Q: What does r2SCAN+rVV10 give for tetragonal KNa2PSe4 in P-42_1c?
A: The E_f is -0.96 eV atom⁻¹.